Computed values

## FrLuSe2 (No. 166), +0.8% (10-10) biaxial strain
DFT (r2SCAN) results
strain normal to the (10-10) plane: -0.502 %

## GeSb2Se2Te2 (No. 166), -1% (10-10) biaxial strain
DFT (r2SCAN) results
strain normal to the (10-10) plane: 0.853 %